Computed values

Q: What does DFT (PBEsol) give for ThSbTe (space group P4/nmm)?
A: The cell volume V (Z = 2) is 173.3 Å³.

Q: What does hybrid DFT (HSE06) give for Ti4C3 (space group C2/m)?
A: The volume of the unit cell (Z = 2) is 158.5 Å³.

Task: estimate the DFT-LDA result for Ca3GeO (space group Imma).
Answer: unit cell volume (Z = 4) 393.2 Å³

Task: estimate the DFT (r2SCAN) result for FeTa4Ge3 (space group I4/mcm).
Answer: cell volume V (32 atoms) 502.7 Å³